We ran r²SCAN+U on trigonal MgMnTeO6 [#149] and found that its total magnetic moment is 0.00 μB/formula unit.

When CrAl [Pm-3m] is calculated with LDA (remark: not the ground state), the total magnetic moment is 2.53 μB/formula unit.

We ran r²SCAN on monoclinic Ru2Sb3Te [#6] and found that its total magnetic moment is 0.00 μB/formula unit.

When orthorhombic CrPt4Ga2 [#62] is calculated with r²SCAN, the total magnetic moment is 0.00 μB/formula unit.

We ran PBE on GdHS [P63/mmc] and found that its total magnetic moment is 0.00 μB/formula unit.

When rhombohedral FeBr3 [#148] is calculated with r²SCAN (remark: not the ground state), the total magnetic moment is 5.00 μB/formula unit.

When tetragonal LiMg2GaSe4 [#121] is calculated with r²SCAN+rVV10, the total magnetic moment is 0.00 μB/formula unit.

When hexagonal ZrAuGa [#187] is calculated with r²SCAN+rVV10, the total magnetic moment is 0.00 μB/formula unit.

When Be(BF4)F [P-62c] is calculated with r²SCAN, the total magnetic moment is 0.00 μB/formula unit.

When orthorhombic Be4ZrN4 [#63] is calculated with r²SCAN, the total magnetic moment is 0.00 μB/formula unit.

When Er3O3SeCl [P4/nmm] is calculated with vdW-DF-cx (remark: 4f moments left out), the total magnetic moment is 0.00 μB/formula unit.

We ran HSE06 on AgCd2InS4 [Cm] and found that its total magnetic moment is 0.00 μB/formula unit.

We ran r²SCAN+D4 on rhombohedral PtAuTe2 [#160] and found that its total magnetic moment is 0.00 μB/formula unit.

When tetragonal HfTe [#129] is calculated with r²SCAN+D4, the total magnetic moment is 0.00 μB/formula unit.

We ran r²SCAN+U on Mn3(PO4)2 [P21/c] and found that its total magnetic moment is 5.00 μB/formula unit.

When BeB2S4 [P42/m] is calculated with r²SCAN, the total magnetic moment is 0.00 μB/formula unit.